Task: estimate the HSE06 result for RbLiH$_{2}$Br$_{2}$Cl$_{2}$ (C2, No. 5) (-2.4% [010] uniaxial strain).
Answer: longest distance from Li to its first shell of neighbours 2.523 Å